Computed values

## MoLiFr2I6 [Fm-3m]
r2SCAN+SOC results
magnetic anisotropy constant: -0.036 MJ/m³
magnetic anisotropy energy: -0.089 meV per magnetic atom

## AlTa4SiC2 [P-6m2]
DFT (r2SCAN) results
states at the Fermi level: 0.28 per eV per atom

## Sc8Te [P-62m]
DFT (r2SCAN) results
electrons per atom (filled shells, Sc 3d): 1.9
band centre from the Fermi level (filled shells, Sc 3d): -0.91 eV
electrons per atom (filled shells, Te 5s): 1.7
band centre from the Fermi level (filled shells, Te 5s): -12.71 eV
electrons per atom (filled shells, Te 5p): 4.6
band centre from the Fermi level (filled shells, Te 5p): -4.49 eV

## SrMg4In8 [I4/mmm]
DFT (r2SCAN) results
bulk modulus: 42 GPa

## Y3RhIr2Sn3 [P-62m]
DFT (r2SCAN) results
permittivity at 633 nm (ε1): 8.4
permittivity at 633 nm (ε2): 14

## LaPtBi2 [P4/nmm]
DFT (r2SCAN) results
density of states within about 0.2 eV of the Fermi level: 0.634 states/eV per atom

## AlZrY2N [P4/mmm]
DFT (r2SCAN) results
states at the Fermi level: 0.54 per eV per atom

## YCuMnGe2 [I-4m2]
hybrid DFT (HSE06) results
density of states within about 0.4 eV of the Fermi level: 0.287 states/eV per atom
spin polarisation near the Fermi level: -36.05 %
largest spin moment on one atom: 3.997 μB